Computed values

formula  space group  method  Cu local moment (4f moments not included) [μB]
triclinic CuHo2Ge4O12  P-1  r2SCAN+U  0.74